Calculated properties

* TaPt₂Ni (Pmmn): r2SCAN-L conventional cell volume (Z = 2) 118.0 Å³
* ZrSi (Cmcm): MACE-MPA-0 (machine-learned potential) (remark: doubtful: it relaxed to a cell whose proportions differ from the given one's by over 8%) conventional cell volume (Z = 4) 160.4 Å³